First-principles data

Compound & Case & Functional & Remark & Result & observed \\
\hline
MgAl$_2$O$_4$ (100) [Fd$\bar{3}$m] contacted by Cr (100) [Im$\bar{3}$m], fit 2 & - & r2SCAN+rVV10 with HSE06 band edges & this method failed a lab check: a barrier's change between two metals on one substrate & Schottky barrier Φ$_n$ 3.06 eV; Schottky barrier Φ$_p$ 4.21 eV & - \\
Ag (001)/SiC (11$\bar{2}$0) (4H structure) stack & - & r2SCAN+rVV10 with HSE06 band edges & - & Schottky barrier Φ$_n$ 1.66 eV & Ag on SiC (6H): Schottky barrier for electrons 1.5 eV (n-type, interface layer suspected, C-V) \\
monolayer SnSe on an Ag (100) electrode & - & r2SCAN+rVV10 with HSE06 band edges & this method failed a lab check: a barrier's change between two contacts, against spectra & Schottky barrier Φ$_n$ 0.580 eV; Schottky barrier Φ$_p$ 0.965 eV & - \\
V on CdSe(0001) & - & r2SCAN with HSE06 band edges & this method failed a lab check: a barrier's change between two contacts on one III–V crystal; this method failed a lab check: a barrier's change between two nitrides or other such compounds on Si or Ge & Schottky barrier Φ$_n$ -0.24 eV; Schottky barrier Φ$_p$ 1.65 eV & - \\
diamond (100)–V$_3$Si interface & - & r2SCAN with HSE06 band edges & this method failed its lab check & Schottky barrier Φ$_n$ 3.13 eV; Schottky barrier Φ$_p$ 2.16 eV & - \\
MgAl$_2$O$_4$ (110) [Fd$\bar{3}$m] contacted by IrO$_2$ (100) [P4$_2$/mnm] & - & r2SCAN+rVV10 with HSE06 band edges & this method failed a lab check: a barrier's change between two metals on one substrate & Schottky barrier Φ$_n$ 4.81 eV; Schottky barrier Φ$_p$ 2.46 eV & - \\
Er on CdZnTe2(001) & - & r2SCAN with HSE06 band edges & this method failed a lab check: a barrier's change between two contacts on one III–V crystal; this method failed a lab check: a barrier's change between two nitrides or other such compounds on Si or Ge; 4f levels left out & Schottky barrier Φ$_n$ 0.28 eV; Schottky barrier Φ$_p$ 1.20 eV & - \\
Hf(0001) on LiYF4(112) (scheelite structure) & - & r2SCAN+rVV10 with HSE06 band edges & - & Schottky barrier Φ$_n$ 3.28 eV & - \\
TlInS$_2$ (10$\bar{1}$2) [P6$_3$/mmc] contacted by ThTe (110) [Pm$\bar{3}$m] & - & r2SCAN+rVV10 with HSE06 band edges & this method failed a lab check: a barrier's change between two metals on one substrate & Schottky barrier Φ$_n$ -0.32 eV; Schottky barrier Φ$_p$ 1.10 eV & - \\
amorphous Ga$_2$Ti$_2$O$_7$/monolayer WS$_2$ & - & r2SCAN with hybrid band edges & a learned potential made the glass; this method failed its lab check & ΔE$_c$ (insulator relative to the semiconductor) 0.601 eV; ΔE$_v$ (barrier for holes) 2.67 eV & - \\
RuB2 on 6H-SiC(000-1) & - & r2SCAN with HSE06 band edges & this method failed its lab check & Schottky barrier Φ$_n$ 0.99 eV; Schottky barrier Φ$_p$ 1.92 eV & - \\
InAlP$_2$ (001)–NiGe interface & - & r2SCAN with HSE06 band edges & this method failed a lab check: a barrier's change between two contacts on one III–V crystal; this method failed a lab check: a barrier's change between two nitrides or other such compounds on Si or Ge & Schottky barrier Φ$_n$ 1.13 eV; Schottky barrier Φ$_p$ 1.10 eV & - \\
BaWO$_4$ (001) [I4$_1$/a] contacted by In (101) [I4/mmm] & - & r2SCAN+rVV10 with HSE06 band edges & this method failed a lab check: a barrier's change between two metals on one substrate & Schottky barrier Φ$_n$ 1.53 eV; Schottky barrier Φ$_p$ 4.69 eV & - \\
Ba$_2$ZnN$_2$ (101) [I4/mmm] contacted by MoTe$_2$ (001) [P2$_1$/m] & - & r2SCAN+rVV10 with HSE06 band edges & this method failed a lab check: a barrier's change between two metals on one substrate & Schottky barrier Φ$_n$ 0.799 eV; Schottky barrier Φ$_p$ 0.384 eV & - \\
Na$_3$P (0001) [P6$_3$/mmc] contacted by TiN (100) [Fm$\bar{3}$m] & - & r2SCAN+rVV10 with HSE06 band edges & this method failed a lab check: a barrier's change between two metals on one substrate & Schottky barrier Φ$_n$ 0.180 eV; Schottky barrier Φ$_p$ 0.978 eV & - \\
Si (111)–RhSi interface, with Pt segregated at the interface & - & r2SCAN with HSE06 band edges & this method failed its lab check & Schottky barrier Φ$_n$ 0.71 eV; Schottky barrier Φ$_p$ 0.41 eV & - \\
Al_Si at the Ti(0001)/4H-SiC(0001) interface & areal density 3.05 × 10¹⁴ cm⁻² & HSE & the cell has a built-in field; a lone dopant may differ; an idealized interface; the same calculation in r2SCAN failed its lab check on Si and Ge & electron Schottky barrier height 2.35 eV; p-type Schottky barrier height 0.79 eV & - \\
CdO (100) [Fm$\bar{3}$m] contacted by TiAl (101) [P4/mmm] & - & r2SCAN+rVV10 with HSE06 band edges & this method failed a lab check: a barrier's change between two metals on one substrate & Schottky barrier Φ$_n$ -1.17 eV; Schottky barrier Φ$_p$ 2.05 eV & - \\
CdF$_2$ (110) [Fm$\bar{3}$m] contacted by TiIr$_3$ (110) [Pm$\bar{3}$m] & - & r2SCAN+rVV10 with HSE06 band edges & this method failed a lab check: a barrier's change between two metals on one substrate & Schottky barrier Φ$_n$ 1.53 eV; Schottky barrier Φ$_p$ 3.69 eV & - \\
CaAgP (10$\bar{1}$0) [P$\bar{6}$2m] contacted by Ac (111) [Fm$\bar{3}$m] & - & r2SCAN+rVV10 with HSE06 band edges & this method failed a lab check: a barrier's change between two metals on one substrate & Schottky barrier Φ$_n$ 0.03 eV; Schottky barrier Φ$_p$ 0.12 eV & - \\
CdS (000$\bar{1}$)–Ba interface & - & r2SCAN with HSE06 band edges & this method failed a lab check: a barrier's change between two contacts on one III–V crystal; this method failed a lab check: a barrier's change between two nitrides or other such compounds on Si or Ge & Schottky barrier Φ$_n$ -0.244 eV; Schottky barrier Φ$_p$ 2.41 eV & - \\
Cr on GaSb(110) & - & r2SCAN with HSE06 band edges & this method failed a lab check: a barrier's change between two contacts on one III–V crystal; this method failed a lab check: a barrier's change between two nitrides or other such compounds on Si or Ge & Schottky barrier Φ$_n$ 0.27 eV; Schottky barrier Φ$_p$ 0.27 eV & - \\
4H-SiC (0001)–Mg$_3$La interface & - & r2SCAN with HSE06 band edges & this method failed its lab check & Schottky barrier Φ$_n$ 1.16 eV; Schottky barrier Φ$_p$ 1.97 eV & - \\
Si (110)–Hf$_5$Si$_3$ interface, with Se segregated at the interface & - & r2SCAN with HSE06 band edges & this method failed its lab check & Schottky barrier Φ$_n$ 0.70 eV; Schottky barrier Φ$_p$ 0.42 eV & - \\